Computed values

Compound & Symmetry & Theory & λ⟨ω²⟩ (r2SCAN) [meV²] & r2SCAN logarithmically averaged phonon energy ħω_log [meV] \\
\hline
In3SnO6 & R-3, rhombohedral & r2SCAN & 511 & 38.7 \\